{"formula": "RbNaSO4", "sg": "P31c, #159", "xc": "r2SCAN meta-GGA", "nearest neighbours (S–O) [Å]": 1.48, "nearest neighbours (Na–O) [Å]": 2.21, "nearest neighbours (Rb–O) [Å]": 2.99}
{"formula": "PbSe(100)/InGaP2(100) [zincblende (110)] stack", "xc": "r²SCAN+rVV10 with HSE06 band edges", "valence offset (film less substrate) [eV]": 0.352}
{"formula": "LaCo2Al3", "sg": "Cmcm, #63", "xc": "r2SCAN meta-GGA", "states at the Fermi level [per eV per atom]": 0.35}
{"formula": "C16H13ClFN3O2S", "sg": "P-1, #2", "xc": "HSE06 hybrid DFT", "calculated band gap [eV]": 2.61}